r2SCAN with HSE06 band edges gives a S-for-O substitution (S$_{\mathrm{O}}$) in B$_2$O$_3$-II (4a position with (x, y, z) = (0, 0.25, 0.93)) an ε(+/0) − E$_v$ of 2.38 eV, an E$_c$ − ε(+/0) of 8.26 eV, an ε(0/2-) − E$_v$ of 7.47 eV and an E$_c$ − ε(0/2-) of 3.17 eV.
HSE predicts that Hg on Mg's site in Mg2HgTe3 [Cc] (site 4a at 0 0.08 0) (remark: further charges may be stable) has an ε(2+/0) − E$_v$ of 0.10 eV and an E$_c$ − ε(2+/0) of 1.98 eV.
DD-RSH-CAM gives Nb on Al's site in alpha-Al2O3 [R-3c] an ε(-/2-) − E$_v$ of 9.47 eV and an E$_c$ − ε(-/2-) of 0.58 eV.
r2SCAN+rVV10 with HSE06 band edges gives a F-for-S substitution (F$_{\mathrm{S}}$) in 1T-TiS$_2$ [P$\bar{3}$m1] an ε(+/0) − E$_v$ of 0.62 eV and an E$_c$ − ε(+/0) of 0.00 eV.